formula & symmetry & case & functional & remark & result & measured \\
\hline
Cs2GeLi2O4 & P-1 & - & r2SCAN & - & square root of the a-axis mean-square displacement of Cs at 298 K 0.133 Å; square root of the b-axis mean-square displacement of Cs at 298 K 0.133 Å; u_rms of Cs along c at 298 K 0.147 Å; square root of the a-axis mean-square displacement of Li at 298 K 0.115 Å; square root of the b-axis mean-square displacement of Li at 298 K 0.113 Å; u_rms of Li along c at 298 K 0.129 Å & - \\
CdPb3Se4 & I4/mmm & - & evGW@r2SCAN & - & computed band gap Eg 0.73 eV & - \\
YIn2CrS6 & R3 & - & r2SCAN & - & energy above the convex hull 64 meV/atom; cohesive energy 4.20 eV per atom; calculated density 4.31 g/cc & - \\
Ga5As4Sb & R3m & - & PET-OMAD-S (machine-learned potential) & - & elastic stiffness coefficient c44 30.81 GPa; ν (Hill average) 0.250; HV (empirical estimate) 5.254 GPa; polycrystalline longitudinal sound velocity 4.411 km/s; polycrystalline shear wave velocity 2.546 km/s; Debye temperature ΘD from the average sound velocity 292.5 K & - \\
AgBiO6Ti2 & R3 & - & optB86b-vdW & - & volume per atom 11.9 Å3/atom & - \\
InAl5P4Sb2 & P3m1 & neutral Al-on-Sb antisite (next to 1 Al and 3 In), 48-atom cell & HSE06 & - & D(E) averaged from about 0.4 eV below to about 0.4 eV above EF 0.043 states/eV per atom & - \\
AlMgPt6 & P4/mmm & - & HSE03+SOC & - & volume per atom 14.8 Å3/atom & - \\
Ba2CuPdZn6 & Fm-3m & - & r2SCAN & - & computed band gap Eg 0.00 eV & - \\
I41md NbP(101) on Fd-3m Ge(111), fit 3 & - & - & r2SCAN+rVV10 & this method failed a lab check: work of separation & work of separation 1.94 J m⁻² & - \\
Co (0001) (P63/mmc) deposited on ZnS (111)A (F-43m) & - & - & r2SCAN+rVV10 & this method failed a lab check: work of separation & work of separation 1.66 J m⁻² & - \\
Mg2ZrRh & C2/m & neutral Rh-on-Mg antisite (12-fold site), 32-atom cell & r2SCAN & - & mean radial shift ⟨Δr⟩ of the defect's first neighbours (negative if inward) -0.107 Å; maximum host-atom displacement Δr_max 0.210 Å & - \\
Cd6HgS6Se & R3m & - & r2SCAN+rVV10 & - & formation energy -0.74 eV per atom & - \\
BrClHg2P & C2/m & - & r2SCAN+rVV10 & - & main component Vzz of the EFG tensor at P 4.23 ×10²¹ V/m²; phosphorus electric field gradient (EFG) asymmetry parameter 0.11; main component Vzz of the EFG tensor at Br 9.60 ×10²¹ V/m²; bromine electric field gradient (EFG) asymmetry parameter 0.55; Br quadrupolar coupling magnitude 71.7 MHz; frequency of the uppermost Br NQR line 37.6 MHz & - \\
Sc4PdPt2 & R-3m & - & r2SCAN & - & computed band gap Eg 0.00 eV & - \\
Cs3P7 & P41 & (210) surface & r2SCAN & - & specific surface energy 0.18 J m⁻² & - \\
Au4Ga3 & I4/mmm & - & r2SCAN & - & volume per atom 17.4 Å3/atom & - \\
CaCrO4 (100) (I41/amd) with a Mg (0001) (P63/mmc) overlayer & - & - & r2SCAN+rVV10 with HSE06 band edges & this method failed a lab check: a barrier's change between two metals on one substrate & n-type SBH 0.17 eV; p-type SBH 3.39 eV & - \\
Tl3AsS4 & Pnma & on the r2SCAN+rVV10 structure & r2SCAN0 & - & computed minimum direct band gap 3.08 eV & band gap = 1.8 eV \\
VCoAl5 & P4/mmm & - & r2SCAN & - & main component Vzz of the EFG tensor at V 1.06 ×10²¹ V/m²; vanadium electric field gradient (EFG) asymmetry parameter 0.00; V quadrupolar coupling magnitude 1.33 MHz; frequency of the uppermost V NQR line 0.286 MHz; main component Vzz of the EFG tensor at Co 2.70 ×10²¹ V/m²; cobalt electric field gradient (EFG) asymmetry parameter 0.00 & - \\
ordered TaW0.75Mo0.25 & Pmmm & - & r2SCAN & - & lattice parameter along the a axis 3.225 Å; lattice constant b 4.572 Å; cell parameter along the c axis 9.092 Å & - \\
HfMoO6Ta & P-31c & evaluated at temperature T = 600 K & r2SCAN+U & - & median phonon MFP for thermal transport 40 nm; median group velocity of heat-carrying phonons 2.9 km/s; median lifetime of heat-carrying phonons 7.9 ps & - \\
diamond cubic Si & Fd-3m & vacancy of Si next to interstitial F & HSE06 & - & pair binding energy for EF at the VBM (energy cost of separating the pair) 1.98 eV; pair binding energy for EF at midgap (energy cost of separating the pair) 2.42 eV; pair binding energy for neutral defects (energy cost of separating the pair) 2.99 eV & - \\
Zr4NbRu5 & P4/mmm & - & r2SCAN & - & bulk modulus B0 202 GPa & - \\
CrIr3 & Pm-3m & (311) surface, 6.8 Å thick layer & rMS-RPBEl & - & vacuum work function 4.66 eV & - \\